Crystal; Space group; Method; Result
Ag2ZnInS4; I-4; r2SCAN meta-GGA; "conventional cell volume (Z = 2) 363.7 Å³; volume per atom 22.73 Å³"
MgHfIrGa; F-43m; DFT-LDA; "cell volume 248.5 Å³; number of atoms in the cell 16"